DFT results

Crystal; Symmetry; Method; Result
Y5Ni6; Cmmm; r2SCAN meta-GGA; "spectral extent of optical hyperbolicity 0.00 eV; average interband ε₂ between 800 and 2500 nm 35"
YIrIn5; P4/mmm; r2SCAN meta-GGA; "per-atom electron population of the occupied Y(4d) states 2.4; centroid of the occupied Y 4d PDOS (E_F = 0) -2.49 eV; per-atom electron population of the occupied Ir(5d) states 8.2; centroid of the occupied Ir 5d PDOS (E_F = 0) -2.75 eV; per-atom electron population of the occupied In(5s) states 1.1; centroid of the occupied In 5s PDOS (E_F = 0) -6.03 eV"
Fm-3m CaS(100) on P42/nmc HfO2(001); -; r2SCAN+rVV10 with HSE06 band edges; "VBO (CaS − HfO2) 3.21 eV; CBO (CaS − HfO2) 0.296 eV"
Bi2Sb2Te3; R-3m; r2SCAN+rVV10; worst-axis resistivity scaling figure of merit ρ_0 × λ 769 ×10⁻¹⁶ Ω m²